Computed values

When FeCoSn2 [P2/m] is calculated with DFT (r2SCAN), the magnetic moment is 0.00 μB/formula unit.
When indium germanate (In2Ge2O7) [C2/m] is calculated with hybrid DFT (HSE06), the magnetic moment is 0.00 μB/formula unit.
We ran r2SCAN+rVV10 on Si3PH [P3m1] and found that its magnetic moment is 0.00 μB/formula unit.
We ran WC on Fe3Co2Mn [P4/mmm] (remark: another spin order may be lower) and found that its magnetic moment is 12.06 μB/formula unit.
When RhCo3Ag2 [P1] is calculated with DFT (r2SCAN) (remark: another spin order may be lower), the magnetic moment is 6.68 μB/formula unit.
When CrCoPt2 [P4/mmm] is calculated with DFT (LDA) (remark: doubtful), the magnetic moment is 1.12 μB/formula unit.
We ran DFT (r2SCAN) on Ni5Pt6In [P2/m] and found that its magnetic moment is 6.30 μB/formula unit.
We ran r2SCAN+rVV10 on ZnSbCl7 [P21/c] and found that its magnetic moment is 0.00 μB/formula unit.
We ran DFT (r2SCAN) on YRh3O6 [Cmmm] and found that its magnetic moment is 0.00 μB/formula unit.
We ran r2SCAN+rVV10 on Ra2SeBr2 [P-3m1] and found that its magnetic moment is 0.00 μB/formula unit.
We ran DFT (r2SCAN) on MnCu8Zn6 [R-3] and found that its magnetic moment is 4.31 μB/formula unit.
We ran DFT (r2SCAN) on YSc3O [P21/c] and found that its magnetic moment is 0.00 μB/formula unit.
When Sc2GeS5 [P21/c] is calculated with r2SCAN+rVV10, the magnetic moment is 0.00 μB/formula unit.
When Zr2TiN2 [R-3m] is calculated with DFT (r2SCAN) (remark: the magnetic order is undecided), the magnetic moment is 0.1 μB/formula unit.
When Ca2ZrS4 [Pnma] is calculated with r2SCAN+rVV10, the magnetic moment is 0.00 μB/formula unit.
When Hf2CoIn [P4/mmm] is calculated with r2SCAN+SOC, the magnetic moment is 1.36 μB/formula unit.